r²SCAN gives LaMn2SiC in Cmcm a ΔEf of -0.4 eV per atom.

r²SCAN predicts that BaCa2MgIn4 in R-3m has a volume-normalized absorption cross section of a small nanosphere in water (400–700 nm) of 24 μm²/μm³ and a volume-normalized absorption cross section of a small nanosphere in water (700–1350 nm) of 3.8 μm²/μm³.

r²SCAN gives ScNb3S6 in P6_322 a net spin moment of 0.0 Bohr magnetons per atom.

r²SCAN gives NaFeVTe3 in P21/m a magnitude of the Fe spin magnetic moment with spin-orbit coupling of 3.17 μB, a magnitude of the V spin magnetic moment with spin-orbit coupling of 1.97 μB and a total ms (with SOC) of 1.58 μB per formula unit.

rev-vdW-DF2 gives CuIn3Sb2Te2 in P-4m2 ([100] axis strained uniaxially by -3%) (remark: doubtful: the cell isn't fully relaxed) a computed band-gap energy of 0.0 eV.

r²SCAN+rVV10 gives BaBi4O6Cl2 in I4/mmm a Drude plasma energy ħΩ_p of 0.81 eV, a square root of the mean-square Fermi velocity of 2.35 ×10⁵ m/s, a bulk resistivity × electron mean free path of 233 ×10⁻¹⁶ Ω m², a lowest Drude plasma frequency of 0.17 eV, a maximum plasma frequency of 0.99 eV and a resistivity–mean free path product along the best axis of 157 ×10⁻¹⁶ Ω m².

r²SCAN+rVV10 with HSE06 band edges predicts that a rhombohedral CaCN2 (11-20)/cubic Rb2O (111) junction, coincidence cell 2 has an Ev(CaCN2) - Ev(Rb2O) of -0.490 eV and an Ec(CaCN2) - Ec(Rb2O) of 1.62 eV.

HSE06 predicts that γ-NaFeO2 has a maximum absolute local magnetic moment on Fe (atomic-sphere integration) of 3.75 μB. In experiments on NaFeO2 (β, Pna21), the ordered moment is 4.2 μB (for Fe, 290 K).

r²SCAN-L predicts that ScHfN in P-6m2 has a ΔEf of -1.3 eV per atom.

r²SCAN+rVV10 with HSE06 band edges predicts that Mg on Al's site in AgCd2AlTe4 in I-42m (in the growth that favours it most) has a formation energy with the Fermi level at midgap of 0.23 eV.

r²SCAN+rVV10 gives Al2Nb3SeI13 in P1 a mass per unit volume of 4.84 g/cm3, a decomposition energy ΔEd (compound minus competing phases) of 20 meV atom⁻¹ and a cohesive energy (E_coh) of 3.32 eV per atom.

r²SCAN+rVV10 gives Rb5BrCl4 in C2/m an effective mass of electrons of 0.42 m_e.